DFT (r2SCAN) run on TaZr₃Mo₃Al (space group R3, no. 146) (remark: doubtful) finished: resistivity from phonons at 300 K (in the basal plane) = 145.2 μΩ cm, resistivity from phonons at 300 K (along c) = 183.4 μΩ cm, electron-phonon coupling constant λ = 0.977, electrons' mean free path at 300 K = 1.370 nm
DFT (r2SCAN) run on Hf₃NbAl₂ (space group P3̄m1, no. 164) finished: log moment slope with log volume = 3.45, hydrostatic bulk modulus = 126 GPa